1. epsilon′-Mg54Ag17: DFT-r2SCAN mean Bader basin volume (Mg) 10.0 Å³, mean Bader basin volume (Ag) 53.3 Å³